Simulation summary

tetragonal silver bismuth tungstate in I-4, no. 82, absolute temperature 300 K by r2SCAN → phonon frequency at 50% of cumulative κ_lat (grain size 100 nm) 51 cm-1, phonon frequency at 90% of cumulative κ_lat (grain size 100 nm) 311 cm-1
Cs2BaZnCdS4 in Cm by r2SCAN (remark: doubtful) → directional harmonic mean hole mass ⟨1/m_h*⟩⁻¹ 1.127 mₑ
tetragonal Sc3TiRh2 in P4mm, no. 99 by PET-OMat-S (machine-learned potential) → lowest ω_opt(Γ) (< 0 if imaginary) 78.11 cm-1
tetragonal GdAgTe2 in P-421m, no. 113 by r2SCAN+rVV10 → largest sphere-integrated spin magnetic moment 7.02 μ_B, energy of the lowest competing magnetic order relative to the lowest altermagnetic order -1.4 meV per magnetic atom
NaCaF3 in Pnma by r2SCAN → E_form -3.66 eV/atom
CuCN in R3m, on the lattice of AgCN by HSE06+D3 → lowest ω_opt(Γ) (< 0 if imaginary) 207.4 cm-1
monoclinic Ba2MgIn3 in Cm, no. 8, at a pressure of 1.5 GPa by HSE12s+SOC → computed band gap 0.00 eV
TiPd3Pt6 in P21/m by r2SCAN → principal EFG component V_zz at the Ti site -1.09 ×10²¹ V/m², electric field gradient asymmetry η at the titanium nucleus 0.93, absolute value of the nuclear quadrupole coupling constant of titanium 6.50 MHz, highest nuclear quadrupole resonance frequency of titanium 1.26 MHz